formula & space group & system & method & ε$_{s}$ & expt. \\
\hline
hexagonal La$_{2}$O$_{3}$ & No. 164 & +3% uniaxial strain along [11-20] & PBEsol+D3(BJ) & 24.7 & unstrained La2O3 (hexagonal, P-3m1): static permittivity 30 \\